Computed values

crystal  space group  system  functional  remark  result
monoclinic BaMg11Zn  C2/m, monoclinic  -  r²SCAN  -  average Bader charge of Ba 1.00 e; average Bader charge of Zn -3.66 e
ZrTiTe3  Cmc21  -  r2SCAN+rVV10  -  formation energy from the elements -0.9 eV per atom
orthorhombic Sm(SeO3)Cl  Pnma, orthorhombic  Ce_Sm  r2SCAN with HSE06 band edges  4f levels left out  charge-state transition level (+1/0) referenced to the VBM 2.25 eV; charge-state transition level (+1/0) under the CBM 3.80 eV; charge-state transition level (0/-2) referenced to the VBM 4.72 eV; charge-state transition level (0/-2) under the CBM 1.32 eV; charge-state transition level (-2/-3) referenced to the VBM 4.77 eV; charge-state transition level (-2/-3) under the CBM 1.27 eV
C6F8O4  P-1  -  vdW-DF3-opt2  -  V/N 12 Å³/atom
TaSb2(001) [C2/m] on top of Lu2WO6(001) [P2/c]  -  -  r2SCAN+rVV10 with HSE06 band edges  this method failed a lab check: a barrier's change between two metals on one substrate  Schottky barrier to the conduction band 0.506 eV; Schottky barrier to the valence band 4.24 eV
Ni2AsSe2  P63/mmc  -  r2SCAN+rVV10  -  monolayer strain on release from the crystal -0.8 %; center-to-center distance between adjacent layers in the bulk 7.45 angstrom; shortest interlayer contact distance d_min 3.38 angstrom
hafnon (hafnium silicate)  -  (F_O + N_O) complex  HSE  the host may rearrange around F_O–N_O(-2); the host may rearrange around F_O(-1)  E_b (F_O^{-1} + N_O^{-1} -> (F_O-N_O)^{-2}, energy cost of separating the pair) -0.19 eV
Nb3Ge2  P4/mbm  -  r²SCAN  -  germanium electric field gradient (V_zz) 6.50 ×10²¹ V/m²; EFG asymmetry parameter η at the Ge site 0.54; size of the Ge NMR quadrupolar coupling C_Q 30.8 MHz; highest NQR transition frequency for Ge 5.01 MHz